AuCu₂PSe₄ in I4̄2m by r2SCAN+D4+SOC => mean atomic volume 21 Å^3/atom
SrGaF₆ in Fm3̄m by r2SCAN meta-GGA => DOS at the Fermi level 1.35 per eV per atom
a-SiO₂/mostly crystalline HfO₂ interface with a 50/50 Mo/Pm mixed-oxide layer by r2SCAN with HSE06's opening (remark: a learned potential made the glass; 4f levels left out) => computed band gap E_g of the slab 3.430 eV
TaSn₂/In₂AsP (001) Schottky contact by r2SCAN with HSE06 band edges (remark: this method failed its lab check) => electron injection barrier 0.02 eV, hole injection barrier 0.73 eV
BaSe₂S in P4̄2₁m, (100) facet, 10.6 Å thin film by HSE03 => computed band gap 1.8 eV
YScMn₂Si₂ in P4mm by r2SCAN meta-GGA (remark: metallic, and in good metals electrons carry most of the heat) => B/G 1.38, longitudinal elastic wave velocity (v_l) 6.17 km s⁻¹, sound velocity v_T (shear mode) 3.74 km s⁻¹, average sound speed v_avg 4.13 km s⁻¹, Debye temperature (Θ_D) 469 K, minimum lattice thermal conductivity κ_min 1.1 W m⁻¹ K⁻¹
Y2CrO5 in Pnma by r2SCAN+U => B/G 2.03, longitudinal elastic wave velocity (v_l) 6.98 km s⁻¹, sound velocity v_T (shear mode) 3.80 km s⁻¹, average sound speed v_avg 4.24 km s⁻¹, Debye temperature (Θ_D) 536 K, minimum lattice thermal conductivity κ_min 1.5 W m⁻¹ K⁻¹
Ti₂TaVC₄ in P2/m by r2SCAN meta-GGA => Fermi-level DOS including spin-orbit effects 0.35 per eV per atom, cohesive energy per atom with spin-orbit coupling (SOC) 7.30 eV per atom
Ac₂SiI₂ in R3̄m, at T = 300 K by r2SCAN+rVV10 => lattice thermal conductivity (k_L) 2.8 W m⁻¹ K⁻¹, isotopically pure lattice thermal conductivity 2.8 W m⁻¹ K⁻¹, phonon thermal conductivity for a grain size of 100 nm 1.9 W m⁻¹ K⁻¹, lattice contribution to the thermal diffusivity 2.8 mm²/s, C_V/V 0.98 MJ/(m³ K), heat-capacity-weighted anharmonic linewidth (% of frequency) 2.1
Sr₂HgF₆ in Immm by r2SCAN meta-GGA => average Bader volume per Sr atom 16.2 Å³, average Bader volume per Hg atom 17.8 Å³, average Bader volume per F atom 14.7 Å³
ScTa2S6 in C2/m by r2SCAN+rVV10 => reflectance at a wavelength of 450 nm 33 %, reflectance at a wavelength of 550 nm 37 %, reflectance at a wavelength of 633 nm 34 %, reflectance at a wavelength of 650 nm 33 %
Zr₂V₃Fe in R3̄m by r2SCAN meta-GGA => imaginary part of the interband dielectric function at 0.5 eV 64, imaginary part of the interband dielectric function at 0.75 eV 53, imaginary part of the interband dielectric function at 1 eV 45, imaginary part of the interband dielectric function at 1.25 eV 45, imaginary part of the interband dielectric function at 1.5 eV 43, imaginary part of the interband dielectric function at 2 eV 30
Ca₄CdO₅ in I4/m by r2SCAN meta-GGA => energy above hull (E_hull) 0.0 meV per atom, atomization energy per atom 5.20 eV per atom, ρ_calc 4.31 g/cm^3
Ba₂ZnTeO₆ in Fm3̄m, positive charge carriers (holes) by r2SCAN + SOC => 900 K Seebeck coefficient when doped to 1e+18 carriers per cubic centimeter 850 μV/K, 900 K Seebeck coefficient when doped to 1e+19 carriers per cubic centimeter 653 μV/K, 900 K Seebeck coefficient when doped to 1e+20 carriers per cubic centimeter 455 μV/K, 900 K Seebeck coefficient when doped to 1e+21 carriers per cubic centimeter 257 μV/K
Sr₅NbN₅ in Pbcm, Sr vacancy migration, ion charge: 2, path: the easiest by HSE06 on a learned potential's paths => migration energy 1.02 eV
amorphous 67.5SiO₂-25La₂O₃-7.5TiO₂ (mol%) by r2SCAN+rVV10 (remark: a learned potential made the glass) => high-frequency dielectric constant ε_∞ 3.24, static dielectric constant 13.4